DFT results

hexagonal KTa3S6 in P-62m; vdW-DF-cx; volume of the unit cell 232.7 Å³; number of formula units Z 1
cubic Laves phase CaRh2; BLYP; volume of the unit cell 454.3 Å³; number of formula units Z 8; volume per atom 18.93 Å³